| Crystal | Space group | Method | Result |
|---|---|---|---|
| TbPd2Bi | Fm-3m | r2SCAN | unit cell volume 328.2 Å³; number of atoms in the cell 16 |
| NaNiCrCl6 | P-31c | PBE | unit cell volume 373.3 Å³; number of formula units Z 2; volume per atom 20.74 Å³ |
| Au2Al | Pnma | r2SCAN | unit cell volume (Z = 4) 199.6 Å³ |
| WAlO4 | C2/m | PBEsol | unit cell volume 237.8 Å³; number of atoms in the cell 24 |
| TlPbGaH6 | P3m1 | r²SCANh | unit cell volume 126.4 Å³; number of atoms in the cell 9; volume per atom 14.04 Å³ |
| RbClF2 | R-3m | r2SCAN | unit cell volume (hexagonal axes, 12 atoms) 310.3 Å³ |
| B4As3N | P-43m | PBEsol0 | unit cell volume (Z = 1) 89.62 Å³; volume per atom 11.20 Å³ |
| VN (vanadium nitride) | R-3m | PBE | unit cell volume (hexagonal axes) 155.3 Å³; number of atoms in the cell 18 |